First-principles data

Within DFT (r2SCAN), Co$_2$TiZr in P4/mmm is found to have a unscreened plasma energy of free electrons of 4.57 eV, a least unscreened plasma energy over polarisations of 4.17 eV, a lowest plasmon of 15.27 eV, a sunlight absorbed by an opaque piece of 47 %, a daylight through a 10 nm film of 22 % and a width of hyperbolic range of 0.00 eV. Within DFT (r2SCAN), Zn$_2$Mg$_6$La in P4/mmm is found to have a unscreened plasma energy of free electrons of 5.10 eV, a least unscreened plasma energy over polarisations of 4.68 eV, a lowest plasmon of 11.39 eV, a plasmonic quality −ε1/ε2 at 633 nm of 0.70, a sunlight absorbed by an opaque piece of 26 % and a daylight through a 10 nm film of 18 %.